Simulation summary

TlRb3Cl4 [I4/mmm, tetragonal], +1.5% equibiaxial strain in (100)
functional: DFT-PBEsol
lowest ω_opt(Γ) (< 0 if imaginary): -26.75 cm^-1
ε∞ (isotropic average): 2.835
static refractive index n(0) averaged over directions: 1.684

orthorhombic perovskite lanthanum yttrium oxide, (1 2 1) facet
functional: DFT-r2SCAN
surface energy σ: 1.1 J m⁻²